{"formula": "zircon-type ZrSiO4", "xc": "fully quasi-harmonic phonons in HSE06 (with r²SCAN's k-mesh correction)", "αV/3 (300 K, full QHA, HSE06) [×10⁻⁶ K⁻¹]": 3.0, "expt.": "linear thermal expansion coefficient = 4.2 10⁻⁶/K (zircon, 273 to 1273 K, mean over range)"}